We ran r2SCAN+rVV10 on LiNO₂·H₂O (space group #14) (remark: without LO-TO splitting) and found that its highest zone-center phonon is 3445 cm-1.
We ran r²SCAN on CaLa₂Ni (space group #63) and found that its electrons per atom (filled shells, La 5d) is 2.6, its band centre from the Fermi level (filled shells, La 5d) is -1.38 eV, its electrons per atom (filled shells, La 4f) is 0.1, its band centre from the Fermi level (filled shells, La 4f) is -1.31 eV, its electrons per atom (filled shells, Ni 3d) is 8.8 and its band centre from the Fermi level (filled shells, Ni 3d) is -1.91 eV.